First-principles data

Compound & Space group & Theory & Energy above the ground-state hull [meV atom⁻¹] & Total density of states (TDOS) at E_F [per eV per atom] & γ_bare [mJ/(mol K²)] & Calculated density [g cm⁻³] \\
\hline
monoclinic BaCl8CsFe2 & C2/m & r²SCAN+U+rVV10 & 114 & 0.73 & 20.8 & 2.94 \\